formula; space group; theory; remark; result
H6VO3F3; R3m; DFT-PBEsol; doubtful; conventional cell volume (hexagonal axes, Z = 3) 366.7 Å³
Al3YLa2O9; P-3m1; DFT-r2SCAN; -; "conventional cell volume 158.6 Å³; number of formula units Z 1; volume per atom 10.58 Å³"
K3Cu2O4; Cmcm; DFT-r2SCAN; -; "conventional cell volume 586.1 Å³; number of formula units Z 4"
NaCl-type BaTe; -; DFT-PBE; -; "conventional cell volume 354.7 Å³; number of atoms in the cell 8"